Formula; Space group; Functional; g(E_F) [per eV per atom]
La₂Zn₃Al₅; P-4m2; r²SCAN; 0.22
Ti2CrNiIr2Al2; P-4m2; r²SCAN; 0.49
Nb12MoAl3; Pmmm; r²SCAN; 0.95
ZrNiRu2B; P4/mmm; r²SCAN; 0.25